DFT results

1. KLaIn2Br6 (R3, no. 146): r2SCAN+rVV10 centroid of the occupied In 5s PDOS (E_VBM = 0) -2.12 eV, 5p-projected electron count per In site in the occupied bands 0.8, 4p-projected electron count per Br site in the occupied bands 5.4, centroid of the occupied Br 4p PDOS (E_VBM = 0) -2.12 eV
2. K2GdCl5 (Pnma): r2SCAN+rVV10 centroid of the occupied Cl 3p PDOS (E_VBM = 0) -1.11 eV
3. Cs2RbScCl6 (Fm-3m, no. 225): r2SCAN+rVV10 centroid of the occupied Cl 3p PDOS (E_VBM = 0) -1.01 eV
4. Tl2CuMnBr5 (Cmc21): r2SCAN+U+rVV10 centroid of the occupied Mn 3d PDOS (E_VBM = 0) -4.80 eV, 4p-projected electron count per Br site in the occupied bands 5.5, centroid of the occupied Br 4p PDOS (E_VBM = 0) -3.52 eV
5. KTlGeSeS2 (P-1, no. 2): r2SCAN+rVV10 centroid of the occupied Ge 4s PDOS (E_VBM = 0) -9.79 eV, 4p-projected electron count per Ge site in the occupied bands 2.2, 4p-projected electron count per Se site in the occupied bands 4.7, centroid of the occupied Se 4p PDOS (E_VBM = 0) -1.61 eV, 3p-projected electron count per S site in the occupied bands 4.6, centroid of the occupied S 3p PDOS (E_VBM = 0) -2.29 eV
6. Ca2HgUS6 (R3, no. 146): r2SCAN+rVV10 centroid of the occupied S 3p PDOS (E_VBM = 0) -1.45 eV